1. AlCo₂FeC in P4/mmm, No. 123, biaxially strained by -2% in the (100) plane: LDA magnetic moment per atom 0.0 Bohr magnetons per atom